PET-OMAD-S (machine-learned potential) predicts that KLiTe (space group P63/mmc) has a S(298.15 K) of 120.27 J/(mol K).

PBEsol+DMFT gives Pd3In intermetallic (space group Pm-3m) a Sommerfeld parameter γ of 4.752 mJ/(mol K²).

r2SCAN+rVV10 predicts that the tantalum osmium telluride TaOsTe4 (space group Pmn2_1) has a hull distance of 7 meV/atom, an energy of cohesion of 4.78 eV atom⁻¹, an electronic density of states at the Fermi level N(EF) of 0.36 per eV per atom, an unrenormalized Sommerfeld coefficient γ0 of 5.04 mJ/(mol K²), a density ρ of 9.34 g/cm^3 and a DFT+SOC formation energy of -0.278 eV atom⁻¹.

GGA-PBEsol gives InAlAsBi (space group Pmmn) a lowest optical phonon frequency at Γ (imaginary shown as negative) of 39.10 cm⁻¹, a coefficient of linear expansion at 300 K averaged over the three principal axes of 17.84 10⁻⁶/K, a macroscopic Grüneisen parameter at 300 K of 1.948, a heat capacity at constant pressure (300 K) of 100.48 J/(mol K) and a S(298.15 K) of 182.60 J/(mol K).

r2SCAN+rVV10 predicts that Te4O9 (space group R-3) has a vibrational entropy S_vib at T = 50 K of 23 J/(mol K), a vibrational entropy S_vib at T = 100 K of 73 J/(mol K), a vibrational entropy S_vib at T = 200 K of 177 J/(mol K), a vibrational entropy S_vib at T = 298 K of 265 J/(mol K), a vibrational entropy S_vib at T = 600 K of 459 J/(mol K) and a vibrational entropy S_vib at T = 1000 K of 616 J/(mol K).

r²SCAN gives the yttrium copper oxide YCu2O4 (space group I4_1/a) a vibrational entropy S_vib at T = 50 K of 5.6 J/(mol K), a vibrational entropy S_vib at T = 100 K of 27.3 J/(mol K), a vibrational entropy S_vib at T = 200 K of 81.2 J/(mol K), a vibrational entropy S_vib at T = 298 K of 129.5 J/(mol K), a vibrational entropy S_vib at T = 600 K of 235.2 J/(mol K) and a vibrational entropy S_vib at T = 1000 K of 320.6 J/(mol K).

r²SCAN predicts that YAuAl3 intermetallic (space group I4mm) has a hull distance of 0.0 meV/atom, an energy of cohesion of 4.31 eV atom⁻¹, an electronic density of states at the Fermi level N(EF) of 0.24 per eV per atom, an unrenormalized Sommerfeld coefficient γ0 of 2.85 mJ/(mol K²), a density ρ of 6.27 g/cm^3 and a DFT+SOC formation energy of -0.673 eV atom⁻¹.

r2SCAN+rVV10 predicts that amorphous Ta76Bi24 oxide (remark: a learned potential made the glass) has a vibrational contribution to the entropy at 300 K of 2.68 k_B per atom and a zero-point vibrational energy (ZPVE) of 67.4 meV/atom.

PBEsol+DMFT gives the iron zinc silicide Fe2ZnSi (space group P4/mmm) a Sommerfeld parameter γ of 27.228 mJ/(mol K²).

PBEsol+DMFT at 600 K with a fixed double counting predicts that NiVTe2 (space group Pmna) (double counting: fixed, bands: pbesol, kelvin: 600) has a DMFT magnetic-ion character of the band-edge states (lesser of the two edge values, 0 if there is no gap or a broad band defines it) of 0.00 % and an electronic heat capacity coefficient by DMFT of 11.6 mJ/(mol K²).

r2SCAN, quasi-harmonic to first order, at constant pressure, with the electrons' part, if any predicts that willemite (Zn2SiO4) has a r2SCAN isobaric heat capacity at 300 K of 123.2 J/(mol K). In experiments on it, the heat capacity is 29.118 cal/(mol K) (willemite, 298 K).

r²SCAN predicts that NiAs-type TiSb has an isobaric heat capacity at 300 K of 48.6 J/(mol K), a heat capacity per unit mass at 300 K of 0.287 J g⁻¹ K⁻¹ and an electronic contribution to the heat capacity of 1.0 J/(mol K).